DFT results

r²SCAN predicts that SrNiSn$_2$ (Pnma) has a unit-cell volume (Z = 4) of 398.1 Å³ and a volume per atom of 24.88 Å³.
r²SCAN gives SrPd$_4$SbAs$_2$ (P4/mmm) a volume of the unit cell of 157.8 Å³ and a number of atoms in the cell of 8.
HISS+SOC gives Ga$_2$Zn (C2/m) a cell volume (6 atoms) of 101.6 Å³.
r2SCAN+rVV10 predicts that Na$_2$AuAs (Cmcm) has a cell volume (Z = 4) of 349.1 Å³ and a volume per atom of 21.82 Å³.
r²SCAN predicts that IrPd$_2$Zn (I4/mmm) has a volume of the conventional unit cell (Z = 2) of 114.7 Å³ and a volume per atom of 14.34 Å³.
r2SCAN+U+rVV10 gives Cu$_5$O$_5$N (P$\bar{1}$) a volume of the conventional unit cell of 473.0 Å³ and a number of formula units Z of 4.
vdW-DF3-opt2 gives C14 TiCr$_2$ a unit cell volume of 157.7 Å³ and a number of formula units Z of 4.
HSE gives Ge$_2$Si$_3$C$_3$ (P3m1) a unit cell volume of 102.0 Å³ and a number of formula units Z of 1.
HSE gives LaAgO$_2$ (P6$_3$/mmc) a conventional cell volume (Z = 2) of 155.1 Å³.
HSE gives Ag2ZnSiTe4 (I-4) a volume of the conventional unit cell (Z = 2) of 481.9 Å³.
r2SCAN+D3(BJ) gives gallium(II) sulfide (C2/m) a volume of the unit cell of 519.5 Å³ and a number of formula units Z of 12.
PET-OMat-S (machine-learned potential) predicts that actinium triiodide (P6$_3$/m) has a unit cell volume (Z = 2) of 347.0 Å³ and a volume per atom of 43.37 Å³.